Computed values

ordered Sr<sub>0.5</sub>Ca<sub>0.5</sub>MgCl<sub>4</sub> (space group P2/m) | r2SCAN+rVV10 | energy above the convex hull: 61 meV per atom | cohesive energy: 4.01 eV per atom | crystal density: 2.52 g/cc
ulexite (NaCaB<sub>5</sub>O<sub>6</sub>(OH)<sub>6</sub>·5H<sub>2</sub>O) | r2SCAN+rVV10 | shortest H–O distance: 0.97 angstrom | shortest B–O distance: 1.35 angstrom | shortest Na–O distance: 2.33 angstrom | shortest Ca–O distance: 2.39 angstrom
D019 Co<sub>3</sub>W (space group P6<sub>3</sub>/mmc), -3% biaxial strain in the (10-10) plane | EAM (force field) | min. optical phonon freq. at Γ (imag. as negative): 69.85 cm-1
TmAu<sub>3</sub> intermetallic (space group Pmmn) | HSEsol | formation energy: -0.76 eV per atom
dibismuth tritelluride (Bi<sub>2</sub>Te<sub>3</sub>) (space group C2/m), zirconium substitutional on bismuth, site 4i at 0.23 0 0.69 | r2SCAN+rVV10 with HSE06 band edges | (+/0) defect level above the top of the valence band: 0.54 eV | (+/0) defect level below the bottom of the conduction band: 0.00 eV
InGa3N4 (space group P-43m) | r2SCAN meta-GGA | formation energy: -0.46 eV per atom
tetragonal dimagnesium cobalt pentahydride | HSE06 hybrid DFT | theoretical E<sub>g</sub>: 1.32 eV [expt.: band gap 2.0 eV (empty Mg p-states to valence band edge, X-ray absorption and emission)]
manganese chromium niobium oxide (MnCr<sub>2</sub>NbO<sub>8</sub>) (space group Cmmm) | r2SCAN+U | dE_g/dP: -2.8 meV/GPa | theoretical band-gap deformation potential dE_g/d ln V: 0.61 eV | theoretical direct band gap deformation potential ∂E<sub>g</sub>,dir/∂ln V: 0.21 eV | volume dependence of the magnetic moment, ∂ln m/∂ln V: 0.64 | bulk modulus under hydrostatic loading: 220 GPa
Lu on 3C-SiC(001) | r2SCAN with HSE06 band edges (remark: this method failed its lab check) | barrier height Φ<sub>Bn</sub>: 0.38 eV | barrier height Φ<sub>Bp</sub>: 1.85 eV
YFe6Si6 (space group P6/mmm) | r2SCAN meta-GGA | average partial charge on yttrium by Bader partitioning: 1.56 e | average partial charge on iron by Bader partitioning: 0.00 e | average partial charge on silicon by Bader partitioning: -0.26 e
elemental silicon (Si), substitutional boron atom paired with a substitutional phosphorus atom | HSE06 hybrid DFT | total magnetization for charge state q = 0: 0 μ_B
barium strontium niobium oxide (Ba<sub>3</sub>SrNb<sub>2</sub>O<sub>9</sub>) (space group P-3m1), +2.4% biaxial strain in the (0001) plane | DFT (PBEsol) | theoretical minimum direct band gap: 2.916 eV